Calculated properties

C7H9AgF4O4S2 (P-1) | r2SCAN+rVV10 shifted to the HSE06 gap | static index of refraction (electronic only) 1.68 | clamped-ion dielectric permittivity ε(∞) 2.83 | RI at 589 nm 1.71 | Δn (long-wavelength limit) 0.115 | optical anisotropy Δn (589 nm) 0.122 | V-number 39
CaIn2As2 (P63/mmc) | GW (G0W0@r2SCAN) | theoretical lowest direct bandgap 0.594 eV
Mn6Si2B (#189) | r²SCAN | enthalpy of formation -0.31 eV/atom
ZrBaO3 (#140), free holes | HSE06 + SOC | Seebeck coefficient S at T = 600 K and doping concentration 1e+18 cm⁻³ 813 uV/K | Seebeck coefficient S at T = 600 K and doping concentration 1e+19 cm⁻³ 615 uV/K | Seebeck coefficient S at T = 600 K and doping concentration 1e+20 cm⁻³ 417 uV/K | Seebeck coefficient S at T = 600 K and doping concentration 1e+21 cm⁻³ 221 uV/K
ordered CsTaTe0.5S0.5Se2 (#1) | PET-MAD-S 1.6 (machine-learned potential) | min. optical phonon freq. at Γ (imag. as negative) 20.12 cm^-1
NiPS4 (#12) | r2SCAN+rVV10 | elastic constant C11 38.7 GPa | elastic constant C12 19.3 GPa | elastic constant C13 40.0 GPa | elastic constant C22 185 GPa | elastic constant C23 45.7 GPa | elastic constant C33 146 GPa
Sr3AsN (#12) | r2SCAN+rVV10 shifted to the HSE06 gap | theoretical absorption onset energy minus bandgap 0.33 eV | direct-transition absorption onset at α = 10 × 10⁴ cm⁻¹ 2.26 eV | α at 589 nm (direct transitions only) 6.7 per μm | limiting efficiency of a 0.5-micrometre-thick solar cell based on the direct absorption spectrum 24.2 %
AuNa (#225) | r²SCAN | G 7 GPa | Young's modulus E 18 GPa
C (Fd-3m), Sn on C's site next to interstitial C | HSE06 (remark: Sn_C–C_i(-1) may not be converged) | net magnetic moment of the defect with charge -1 1 Bohr magnetons
WCrCl2F4 (#12) | HISS | highest spin moment of any atom 3.279 Bohr magnetons
AlZn2AgS4 (#121), Ni_{Zn} defect | r2SCAN with HSE06 band edges | emission FWHM at 300 K for hole capture in charge state -1 0.28 eV
Ti4S5O (#5) | PBEsol | average distance d_avg from O to the 4 nearest atoms 2.090 angstrom | average distance d_avg from S to the 4 nearest atoms 2.422 angstrom
NbTi3CN3 (#160) | HSEsol | theoretical band gap 0.00 eV
CdI2 (R-3m) | r2SCAN+rVV10 | energy above hull (E_hull) 0.0 meV atom⁻¹ | cohesive energy 2.12 eV/atom | density 5.65 g cm⁻³ | formation energy with SOC -0.696 eV/atom [lab value: CdI2 (hexagonal): formation enthalpy -203.3 kJ/mol (298 K); CdI2 (phase not stated): cohesive energy 1.77 eV per atom; CdI2 (α (C6), P-3m1): density 5.67 g/cm³]
Sr2OI2 (#72), negative charge carriers (e⁻) | HSE06 + SOC | (PF/τ)_max (300 K, abs(S) ≥ 100 μV/K) 3.5 ×10¹⁰ W/(m K² s)
KSm(SO4)2·H2O (#14), (110) slab, O termination above KO and KH, from the bulk band edges | r²SCAN (remark: 4f levels left out) | surface electron affinity χ 1.02 eV
Mo3B2(110) [P4/mbm]/Rb2S(110) [Fm-3m] stack | r2SCAN+rVV10 (remark: this method failed a lab check: work of separation) | ideal work of separation (W_sep) 1.26 J/m²
Ga3NaTe5 (#155) | HSE06 | theoretical band gap 1.87 eV
ordered TiI0.5Cl2.5 (#38) | r2SCAN+U+rVV10 | effective mass of holes in the a direction 0.93 m_e | hole effective mass along [001] 3.5 m_e | effective mass of holes in the b direction 48 m_e
Ga2EuO4 (#40) | r²SCAN | Eu magnetic moment 6.69 Bohr magnetons
RuNb2 (#164), lattice parameters set to Hf2Ru values | PBEsol (remark: without LO-TO splitting) | ω_max(Γ) 206 cm^-1
AuAg7Pd4 (#2) | r²SCAN | DOS at EF 0.30 per eV per atom
ordered In0.2Ga0.2Al0.6P (#44), (001) biaxial strain, ε = +0.5% | r²SCAN | min. optical phonon freq. at Γ (imag. as negative) 68.94 cm^-1 | one-third of the trace of the high-frequency dielectric tensor 8.150 | directionally averaged long-wavelength refractive index 2.855
InBiBa2Te5 (#36) | r2SCAN+rVV10 | electron effective mass along a 0.13 m_e | electron effective mass me* along the c direction 0.24 m_e | electron effective mass me* along the b direction 0.47 m_e